First-principles data

At the DFT-r2SCAN level, FrSbO(OH)4 (P-1) shows an average partial charge on francium by Bader partitioning of 0.91 e, an average partial charge on antimony by Bader partitioning of 3.07 e, an average partial charge on oxygen by Bader partitioning of -1.29 e and an average partial charge on hydrogen by Bader partitioning of 0.61 e.
At the DFT-HSE06 level, sulfur substituting for oxygen neighboring an interstitial hydrogen atom in m-hafnium(IV) oxide (remark: a level of S_O–H_i may be missing) shows a metastable transition level (3+/4+) above Ev of 0.50 eV, a metastable transition level (3+/4+) below Ec of 5.18 eV, a metastable triple donor level (2+/3+) above Ev of 2.31 eV, a metastable triple donor level (2+/3+) below Ec of 3.38 eV, a metastable double donor level (1+/2+) above Ev of 1.35 eV and a metastable double donor level (1+/2+) below Ec of 4.34 eV.
According to DFT-r2SCAN, CsTlO2 (R-3m) (at 300 K) has an intragrain lattice thermal conductivity along a for a grain size of 100 nm of 3.2 W m-1 K-1, a lattice thermal conductivity along the b axis within a single 100 nm grain of 3.2 W m-1 K-1 and a c-axis lattice thermal conductivity of a single 100 nm grain of 1.8 W m-1 K-1.
According to DFT-r2SCAN, tetragonal PdGeRuO6 (P4_2nm) has an average Bader volume of Pd of 10.8 Å3, an average Bader volume of Ge of 6.2 Å3, an average Bader volume of Ru of 10.4 Å3 and an average Bader volume of O of 10.7 Å3.
According to DFT-HSE06, MgV2O4 (C2/c) has an optical permittivity ε_opt of 4.50, a refr. index of 2.12, a double refraction of 0.106, a reflectance in the transparent region below the gap of 0.129 and an electronic polarizability of 9.56 Å³ per formula unit.
At the MACE-MPA-0 (machine-learned potential) level, tetragonal Pd2PtHf (P4/mmm) shows a wavenumber of the lowest-lying optical phonon at the Brillouin zone centre (negative if imaginary) of 112.5 cm^-1.
At the DFT-r2SCAN level, orthorhombic Ga5Ru3Sm2 (Ibam) shows a calculated density of 8.75 g/cm^3, an E_hull (compound itself excluded from the hull) of 14 meV atom⁻¹ and a density of states at the Fermi level of 0.56 per eV per atom.
At the DFT-r2SCAN level, Sc2Pd2Si (C2/c) shows a Sc 3d partial density of states at the Fermi level per eV per Sc atom of 0.66, a Pd 4d partial density of states at the Fermi level per eV per Pd atom of 0.13 and a Si 3p partial density of states at the Fermi level per eV per Si atom of 0.31.
At the DFT-r2SCAN level, V2W (P-3m1) shows a zz component of the V electric-field-gradient tensor in its principal axis system of 0.48 ×10²¹ V/m², an EFG asymmetry (V) of 0.00, a magnitude of e²qQ/h at the V site of 0.599 MHz, a position of the highest-frequency peak in the vanadium NQR spectrum of 0.128 MHz, a zz component of the W electric-field-gradient tensor in its principal axis system of -8.94 ×10²¹ V/m² and an EFG asymmetry (W) of 0.00.
According to DFT-r2SCAN, tetragonal GaAu2Y3 (P4/mmm) has an average partial charge on yttrium by Bader partitioning of 1.65 e, an average partial charge on gold by Bader partitioning of -1.75 e and an average partial charge on gallium by Bader partitioning of -1.47 e.
According to r2SCAN+U, triclinic Cr4OF11 (P1) has a DOS effective mass md* of the conduction band of 14 m_0, an electron effective density of states (Nc) at 300 K of 1.3e+21 per cm³, a separation between the lowest conduction band and the next one of the same spin of 1.32 eV, a spin splitting between the conduction band edges of 2.26 eV, a hole eff. mass of 41 m_0 and a m*_DOS,h of 15 m_0.
At the r2SCAN+U level, trigonal CrLaSeO6 (P-31c) (at 300 K) shows a median MFP of heat-carrying phonons of 17 nm, a median vg of heat-carrying phonons of 2.7 km/s and a κ-weighted median phonon relaxation time of 7.2 ps.
At the DFT-HSE06 level, Ca3La2PuN6 (C2/m) shows a calculated band gap of 1.67 eV.
At the DFT-r2SCAN level, Ta2NbO7F (Cmmm) shows a K0 of 250 GPa.
According to r2SCAN+U, monoclinic Sr2NiB2O6 (C2/m) has a splitting between the top valence band and the next same-spin band of 0.01 eV.
At the DFT-PBEsol level, a neutral titanium-on-zirconium antisite (site 1 of 2) in orthorhombic Au2Ti3Zr3 (Pmm2) (32-atom cell) shows a density of states within about 0.4 eV of the Fermi energy of 1.090 states/eV per atom.
At the DFT-r2SCAN level, monoclinic SnGe5S2Te4 (Cm) (+2% uniaxial strain along [100]) shows an atomic volume of 27.3 Å³ per atom.
According to DFT-r2SCAN, W4V2CN5 (P3m1) (on the lattice of Nb4V2CN5) has a phonon-limited basal-plane resistivity at 300 K of 25.50 μΩ·cm, a ρph(300 K) along c of 221.1 μΩ·cm, an electron-phonon coupling parameter of 0.646 and an electron mean free path λ (300 K) of 3.737 nm.
At the HSE06, as a correction to r2SCAN+rVV10 level, the (100) surface of Cu2ZnGeTe2S2 (C2) (remark: about 0.5 eV more on a face of like energy) shows a surface ionization energy I from DFT-HSE06 of 5.01 eV and a depth of the HSE06 conduction band edge below the vacuum level at the most stable surface of 3.75 eV.
At the r2SCAN+rVV10 level, monoclinic ThTe2I2(11-2) (C2/m) (TeI termination above Th) shows a scalar surface stress ½ Tr f (positive if tensile) of 0.1 N/m.
At the r2SCAN with HSE06 band edges level, the molybdenum self-interstitial in orthorhombic lutetium molybdate (Pbcn) shows a double donor level (1+/2+) above Ev of 3.59 eV, a double donor level (1+/2+) below Ec of 1.89 eV, a donor level (0/1+) above Ev of 4.76 eV and a donor level (0/1+) below Ec of 0.72 eV.
According to DFT-PBEsol, orthorhombic MoV2O8 (Cmm2) (-0.75% uniaxial strain along [010]) has a wavenumber of the lowest-lying optical phonon at the Brillouin zone centre (negative if imaginary) of -142.5 cm^-1.
At the DFT-r2SCAN level, KNaSmTaO5 (P4/nmm) shows an average partial charge on potassium by Bader partitioning of 0.85 e, an average partial charge on sodium by Bader partitioning of 0.87 e, an average partial charge on samarium by Bader partitioning of 2.24 e, an average partial charge on tantalum by Bader partitioning of 2.83 e and an average partial charge on oxygen by Bader partitioning of -1.36 e.
At the r2SCAN+rVV10 level, the 121Sb Mössbauer resonance in orthorhombic AgSbS (Pnma) shows an antimony isomer shift referenced to InSb of -1.84 mm/s, a quadrupolar coupling constant at the Sb nucleus of -9.36 mm/s, a zz component of the Sb electric-field-gradient tensor in its principal axis system of 21.3 ×10²¹ V/m² and an EFG asymmetry (Sb) of 0.92.
According to r2SCAN+rVV10, MgCdGe2As4 (I-4) (at 600 K) has an intragrain lattice thermal conductivity along a for a grain size of 100 nm of 2.2 W m-1 K-1, a lattice thermal conductivity along the b axis within a single 100 nm grain of 2.2 W m-1 K-1 and a c-axis lattice thermal conductivity of a single 100 nm grain of 1.9 W m-1 K-1.
According to DFT-r2SCAN, cubic Tl18MgNa14K6 (Pm-3) has a number of 3p electrons per potassium atom in filled states of 6.0, a centre of gravity of the occupied K 3p states with respect to the top of the valence band of -15.62 eV, a number of 6s electrons per thallium atom in filled states of 1.5, a centre of gravity of the occupied Tl 6s states with respect to the top of the valence band of -6.00 eV, a number of 6p electrons per thallium atom in filled states of 2.2 and a centre of gravity of the occupied Tl 6p states with respect to the top of the valence band of -1.68 eV.
At the DFT-HSE06 level, triclinic copper(II) tantalate (P-1) (remark: not the ground state) shows a largest local magnetic moment (spin contribution) of 0.779 Bohr magnetons.
At the PBEsol+DMFT level, cubic Mo2WZr (Fm-3m) shows a calculated band gap of 0.00 eV.
At the r2SCAN+rVV10 with HSE06 band edges level, an interstitial hydrogen atom in orthorhombic PdBaS2 (Cmcm) (remark: further charges may be stable) shows a zero-phonon line energy E_ZPL for capture of a hole by the defect with charge 0 of 1.00 eV, a Franck-Condon shift dFC for capture of a hole by a center of charge 0 of 0.36 eV, an emission maximum assuming radiative hole capture by a center of charge 0 of 0.64 eV and a PL FWHM (300 K, hole capture, initial charge 0) of 0.33 eV.
At the r2SCAN+rVV10 level, monoclinic SnO2Se2Cl8 (C2/c) shows a zz component of the Sn electric-field-gradient tensor in its principal axis system of 2.35 ×10²¹ V/m², an EFG asymmetry (Sn) of 0.77, a zz component of the O electric-field-gradient tensor in its principal axis system of 14.6 ×10²¹ V/m², an EFG asymmetry (O) of 0.27, a magnitude of e²qQ/h at the O site of 9.07 MHz and a position of the highest-frequency peak in the oxygen NQR spectrum of 2.68 MHz.
According to Boltzmann equation in the hybrid HSE06, Cs2CdSnTe4 (I-42m) (temperature: 300) has an average lattice thermal conductivity at 300 K from the Boltzmann transport equation (HSE06) of 0.60 W m-1 K-1, a smallest eigenvalue of κ_lat (HSE06, phonon BTE, T = 300 K) of 0.36 W m-1 K-1, a ratio of κL along the most conductive direction to that along the least conductive at 300 K (Boltzmann transport, HSE06) of 3.06, an average phonon linewidth-to-frequency ratio at 300 K from the Boltzmann transport equation with HSE06 of 3.74 % and a HSE06 BTE fraction of phonon thermal conductivity arising from intermode tunneling at 300 K of 12.31 %.
At the DFT-HSE06 level, rhombohedral K6Na2MnW6O24·12H2O (R-3m) shows a calculated band gap of 4.02 eV.